Computed values

Q: What does HSE06 hybrid DFT give for tetragonal Cd4ZnS4Te (space group No. 82)?
A: The unit cell volume is 517.6 Å³ and the number of formula units Z is 2.

Task: estimate the PET-OMat-S (machine-learned potential) result for trigonal NiLiOS (space group No. 156) (remark: doubtful: it relaxed to a cell whose proportions differ from the given one's by over 8%).
Answer: unit cell volume (4 atoms) 47.34 Å³ and volume per atom 11.84 Å³

Q: What does PET-OMAD-S (machine-learned potential) give for antifluorite potassium selenide?
A: The unit cell volume is 441.1 Å³ and the number of atoms in the cell is 12.

Task: estimate the r²SCAN+D4 result for TaSe3 (space group P21/m).
Answer: unit cell volume 353.6 Å³, number of atoms in the cell 16 and volume per atom 22.10 Å³

Task: estimate the r²SCAN+U result for orthorhombic MnMgO3 (space group No. 62).
Answer: unit cell volume (20 atoms) 182.0 Å³

Task: estimate the r2SCAN meta-GGA result for orthorhombic RuTeSe (space group No. 29).
Answer: unit cell volume 240.2 Å³ and number of formula units Z 4

Task: estimate the r2SCAN meta-GGA result for C2HN3 (space group Cmc21).
Answer: unit cell volume 138.2 Å³ and number of atoms in the cell 24

Task: estimate the DFT-LDA result for L1₂-ordered AgPt3.
Answer: unit cell volume (Z = 1) 59.90 Å³ and volume per atom 14.97 Å³

Task: estimate the PET-OMAD-S (machine-learned potential) result for InP (space group P63/mmc).
Answer: unit cell volume (4 atoms) 82.96 Å³ and volume per atom 20.74 Å³

Task: estimate the DFT-LDA result for WCl4 (space group C2/m).
Answer: unit cell volume 427.2 Å³ and number of formula units Z 4

Q: What does vdW-DF2 give for RuIrO4 (space group Cmmm)?
A: The unit cell volume is 137.9 Å³ and the number of formula units Z is 2.

Q: What does DFT (PBEsol) give for tetragonal Sc2Sr3O6 (space group No. 139)?
A: The unit cell volume (Z = 2) is 324.1 Å³.

Task: estimate the r2SCAN meta-GGA result for monoclinic TaLaBa2O6 (space group No. 12).
Answer: unit cell volume 323.8 Å³ and number of formula units Z 2

Q: What does PET-MAD-S 1.6 (machine-learned potential) give for cubic tungsten dioxide (space group No. 225)?
A: The unit cell volume (Z = 4) is 115.4 Å³.

Q: What does r2SCAN meta-GGA give for hexagonal SnNi2Hf2 (space group No. 194)?
A: The unit cell volume (10 atoms) is 182.7 Å³.

Q: What does MACE-MPA-0 (machine-learned potential) give for GaAlNP (space group P3m1)?
A: The unit cell volume is 60.88 Å³, the number of atoms in the cell is 4 and the volume per atom is 15.22 Å³.

Q: What does r2SCAN meta-GGA give for Mg2Au9 (space group C2/m)?
A: The unit cell volume (22 atoms) is 381.7 Å³ and the volume per atom is 17.35 Å³.

Q: What does PET-MAD-S 1.6+D3(BJ) (machine-learned potential) give for HgInGaTe4 (space group C2)?
A: The unit cell volume (Z = 2) is 464.3 Å³.

Task: estimate the PET-OMat-S (machine-learned potential) result for K2ScTlI6 (space group R3).
Answer: unit cell volume (hexagonal axes) 1403 Å³ and number of atoms in the cell 30

Task: estimate the HISS result for TaV2Si6 (space group C222).
Answer: unit cell volume (18 atoms) 232.2 Å³

Q: What does r2SCAN meta-GGA give for monoclinic TaPbSrTlO6 (space group No. 4)?
A: The unit cell volume is 285.0 Å³ and the number of formula units Z is 2.

Task: estimate the PBE+D3(BJ) result for orthorhombic Ca12SiGe3O4 (space group No. 25).
Answer: unit cell volume 417.8 Å³ and number of atoms in the cell 20

Q: What does WC give for trigonal ZnLiNaS2 (space group No. 156)?
A: The unit cell volume (Z = 1) is 89.99 Å³.

Q: What does DFT (PBEsol) give for antifluorite dirhodium phosphide?
A: The unit cell volume (12 atoms) is 164.8 Å³.

Task: estimate the r2SCAN meta-GGA result for rhombohedral CuRu3Y2 (space group No. 166).
Answer: unit cell volume (hexagonal axes, 18 atoms) 311.9 Å³

Q: What does r2SCAN meta-GGA give for orthorhombic Ni2Zr3Sc (space group No. 26)?
A: The unit cell volume is 225.6 Å³ and the number of formula units Z is 2.

Task: estimate the r2SCAN meta-GGA result for tetragonal SnNb3H (space group No. 131).
Answer: unit cell volume 154.3 Å³ and number of atoms in the cell 10

Q: What does r2SCAN meta-GGA give for rhombohedral Nb5Bi2Na7O21 (space group No. 146)?
A: The unit cell volume (hexagonal axes, 210 atoms) is 2564 Å³.

Q: What does DFT (PBEsol) give for hexagonal PbCoTh (space group No. 189)?
A: The unit cell volume (9 atoms) is 191.5 Å³.

Q: What does PET-OMat-S (machine-learned potential) give for SrNaIn2 (space group Fm-3m)?
A: The unit cell volume (16 atoms) is 485.3 Å³ and the volume per atom is 30.33 Å³.

Task: estimate the DFT-LDA result for tetragonal AlAgGeS4 (space group No. 82).
Answer: unit cell volume 293.6 Å³, number of formula units Z 2 and volume per atom 20.97 Å³

Task: estimate the r²SCAN+rVV10 result for monoclinic AlGa2Ca8 (space group No. 12).
Answer: unit cell volume (22 atoms) 679.6 Å³